Calculated properties

compound  space group  functional  result
ordered YSc₀.₅In₀.₅N₂  Cm, no. 8  PET-OMAD-S (machine-learned potential)  unit cell volume (16 atoms) 209.7 Å³; volume per atom 13.10 Å³
BaCu₂O₂  I4₁/amd, no. 141  LDA  volume of the conventional unit cell (20 atoms) 311.9 Å³
hcp Ru  P63/mmc  PBEsol  cell volume 26.64 Å³; number of atoms in the cell 2
PbGeTi₂O₆  I4mm, no. 107  PBE  unit cell volume 279.8 Å³; number of formula units Z 2
SnO₂  P3₂21, no. 154  PBEsol  volume of the conventional unit cell 148.1 Å³; number of formula units Z 3
Hf₃MoCN₃  Pm-3m, no. 221  r2SCAN  cell volume V (Z = 1) 92.65 Å³
Ge₂STe  R-3m, no. 166  PBEsol  unit cell volume (hexagonal axes) 266.5 Å³; number of formula units Z 3
BaMoAsO₆  P-31m, no. 162  PET-OMat-S (machine-learned potential)  unit cell volume 271.6 Å³; number of formula units Z 2; volume per atom 15.09 Å³
Pb₂AlNbO₆  Pmm2, no. 25  r2SCAN  cell volume (10 atoms) 123.4 Å³
YSc2In2N5  Imm2  PET-MAD-S 1.6 (machine-learned potential)  cell volume V 250.6 Å³; number of atoms in the cell 20; volume per atom 12.53 Å³
ordered HfSn₀.₅Ge₀.₅O₄  I-4m2, no. 119  MACE-MPA-0 (machine-learned potential)  unit-cell volume 304.4 Å³; number of atoms in the cell 24
ZrRhAu  I4mm, no. 107  PBEsol  volume of the unit cell (6 atoms) 102.9 Å³